When Cu2HfS3 [P31c] is calculated with DFT-r2SCAN, the unit cell volume is 430.1 Å³ and the number of formula units Z is 4.
When MgHgCd2Te4 [Cm] is calculated with PET-OMat-S (machine-learned potential), the unit cell volume is 576.2 Å³ and the number of formula units Z is 2.
When Fe2PtNi9 [P-3m1] is calculated with DFT-PBE, the unit cell volume (Z = 1) is 138.3 Å³.
We ran DFT-r2SCAN on Ba2GaSi [P2_1/m] and found that its unit cell volume is 270.2 Å³ and its number of formula units Z is 2.
When CuSbS2 [Pnma] is calculated with PBE+D3(BJ), the unit cell volume (Z = 4) is 322.4 Å³.
We ran DFT-r2SCAN on InGa3P4 [P3m1] and found that its unit cell volume is 344.8 Å³, its number of formula units Z is 2 and its volume per atom is 21.55 Å³.
We ran DFT-PBEsol on PdCoNi2 [P-6m2] and found that its unit cell volume (Z = 1) is 46.56 Å³ and its volume per atom is 11.64 Å³.
When Ba6SeS3Br2 [C2/m] is calculated with r2SCAN+rVV10, the unit cell volume is 810.0 Å³ and the number of atoms in the cell is 24.
When tetragonal TlSe [I4/mcm] is calculated with DFT-r2SCAN, the unit cell volume is 466.8 Å³ and the number of atoms in the cell is 16.
We ran r2SCAN+rVV10 on TlS [P63/mmc] and found that its unit cell volume (8 atoms) is 223.0 Å³.
We ran DFT-HSE06 on beta-MnO2 and found that its unit cell volume is 54.54 Å³ and its number of atoms in the cell is 6.
When CaCoF6 [R-3m] is calculated with PET-OMat-S (machine-learned potential), the unit cell volume (hexagonal axes) is 285.0 Å³, the number of atoms in the cell is 24 and the volume per atom is 11.88 Å³.